DFT results

HoNi₂P₂ (space group I4/mmm) by r2SCAN meta-GGA → bulk modulus 162 GPa
SrGe₂I₆ (space group C2/m) by r²SCAN+rVV10 → computed lowest direct bandgap 2.63 eV, computed electronic band gap Eg with SOC included 2.37 eV
K₄PtP₂S₈ (space group P1̄) by GW (G₀W₀@r²SCAN) → computed direct band gap 4.022 eV
Ta₄NiAl (space group I422) by EAM (force field) → frequency of the lowest Γ-point optical mode (negative values denote imaginary frequencies) 47.38 cm⁻¹